First-principles data

Er-Pd-Ga compound ErPdGa in No. 62; r2SCAN; unit cell volume 227.9 Å³; number of formula units Z 4